1. tetragonal BaO2 (I4/mmm, tetragonal), +3% shear deformation between [110] and [001]: DFT (PBEsol) lowest optical phonon frequency at Γ (imaginary shown as negative) 163.0 cm^-1